DFT results

compound	space group	system	functional	result
Cs2NaVF6	C2/m	-	r²SCAN+U	root mean square displacement (RMSD) of Cs along the crystallographic a axis at 298 K 0.124 angstrom; u_rms(Cs) along b at 298 K 0.123 angstrom; u_rms of Cs along c at 298 K 0.135 angstrom; root mean square displacement (RMSD) of Na along the crystallographic a axis at 298 K 0.118 angstrom; u_rms(Na) along b at 298 K 0.117 angstrom; u_rms of Na along c at 298 K 0.110 angstrom
Fe2Co3Zn	Cmmm	-	DFT (r2SCAN)	Fermi-level DOS projected onto Fe 3d orbitals (per eV per Fe atom) 0.16; Fermi-level DOS projected onto Co 3d orbitals (per eV per Co atom) 0.53; Fermi-level DOS projected onto Zn 3d orbitals (per eV per Zn atom) 0.027
VMoB3	Cmcm	-	DFT (r2SCAN)	distance between nearest boron atoms 1.75 angstrom; shortest V–B distance 2.19 angstrom; shortest Mo–B distance 2.35 angstrom
Li2VO2(PO4)	Pna21	-	DFT (r2SCAN)	ε(0) 8.4
Ga4GeSb2Te	I-42m	evaluated at temperature T = 300 K	r²SCAN+rVV10	phonon frequency below which 50% of the heat is carried 41 cm-1; phonon frequency below which 90% of the heat is carried 83 cm-1
Sr2CaBN3	P4/mmm	-	r²SCAN + SOC	intrinsic conductivity per unit relaxation time (σ/τ) at T = 900 K 0.0042 ×10¹⁸ per Ω m s
Mg2Au9Zn	P4/mmm	-	DFT (r2SCAN)	N(E_F) with SOC 0.31 per eV per atom
Co(CH4N2S)2(SCN)2	P-1	-	r²SCAN+rVV10 shifted to the HSE06 gap	refractive index for 589 nm light polarised at an angle of 35° to the a-axis 1.73; principal refractive index at 589 nm (36° from b) 1.88; index of refraction at 589 nm for light polarized 33° from the c-axis 2.21
CaPd2Ge2	I4/mmm	(001) surface, ending in half a plane of Ca over Ge	DFT (r2SCAN)	surface formation energy 1.09 J m-2
Sr2ScGaS5	Cmc21	substitutional Mg on the Ga site	r²SCAN with HSE06 band edges	zero-phonon energy for electron capture at a centre of charge 0 2.35 eV; Franck–Condon shift for electron capture at charge 0 0.91 eV; mean energy of the phonons coupled to electron capture by a center of charge 0 28 meV; lower limit on the Huang–Rhys factor for electron capture by a center of charge 0 32.8; classical CC-diagram barrier to nonradiative electron trapping by a defect of charge 0 0.57 eV; peak emission energy E_em for electron capture at charge 0 (if radiative) 1.44 eV
AlCO4	P-1	-	r²SCAN+rVV10	volume 12.1 Å³ per atom
UPu5P6	C2/m	-	DFT (r2SCAN)	shortest U–P distance 2.82 angstrom; shortest Pu–P distance 2.86 angstrom